Computed values

MACE-MPA-0 (machine-learned potential) run on Sn4GeC3 (space group P-43m) finished: cell volume = 153.5 Å³, number of atoms in the cell = 8
DFT-HSE06 run on Na3In2Hf4N8F (space group P3m1) finished: unit cell volume (18 atoms) = 226.4 Å³
DFT-PBE run on Sb4Se3Te3 (space group C2/m) finished: cell volume = 637.6 Å³, number of formula units Z = 2
rev-vdW-DF2 run on GaSCl (space group P3m1) finished: cell volume = 70.63 Å³, number of formula units Z = 1
DFT-r2SCAN run on FeB3 (space group P-6m2) finished: conventional cell volume (Z = 1) = 29.52 Å³, volume per atom = 7.380 Å³
DFT-r2SCAN run on Cu2Au3Ga (space group Cmmm) finished: volume of the conventional unit cell = 363.6 Å³, number of formula units Z = 4, volume per atom = 15.15 Å³
MS0 run on TaVWRu (space group P4mm) finished: unit-cell volume (4 atoms) = 59.79 Å³
PW91 run on ZnCdTe2 (space group P-4m2) finished: conventional cell volume = 131.0 Å³, number of formula units Z = 1
DFT-PBEsol run on HfTiTa2Si8 (space group P2) finished: volume of the unit cell = 175.1 Å³, number of formula units Z = 1, volume per atom = 14.59 Å³
DFT-PBEsol run on Y3PbB (space group Pm-3m) finished: volume of the conventional unit cell = 123.7 Å³, number of formula units Z = 1, volume per atom = 24.73 Å³
DFT-PBEsol run on HfWC (space group P3m1) finished: volume of the conventional unit cell = 41.34 Å³, number of formula units Z = 1
BEEF-vdW run on Y4Si3Ge5 (space group C2) finished: volume of the conventional unit cell = 506.2 Å³, number of atoms in the cell = 24
DFT-PBE run on Rb2KCrF6 (space group Fm-3m) finished: unit-cell volume = 720.3 Å³, number of atoms in the cell = 40, volume per atom = 18.01 Å³
DFT-r2SCAN run on TaC (tantalum carbide) (space group F-43m) finished: unit-cell volume (Z = 4) = 111.4 Å³
DFT-PBEsol run on GaB3As4 (space group R3m) finished: unit cell volume (hexagonal axes) = 384.3 Å³, number of atoms in the cell = 24
DFT-PBEsol run on Rb2TiBr4I2 (space group C2/m) finished: unit cell volume = 616.9 Å³, number of atoms in the cell = 18, volume per atom = 34.27 Å³